compound & symmetry & case & method & least direct gap by G0W0 from r2SCAN [eV] & excess of the least direct gap over the band gap by G0W0 from r2SCAN [eV] \\
\hline
Si15O8N14 & Cmc21 & start: r²SCAN & G₀W₀@r2SCAN & 2.19 & 0.12 \\